Computed values

Crystal & Symmetry & Method & C* & CIE L* & Color coordinate a* & b* value & Solar-weighted absorptance of a planar surface [%] \\
\hline
Li3Ti4O8 & R-3m & DFT-r2SCAN & 43 & 46 & 38 & 21 & 70 \\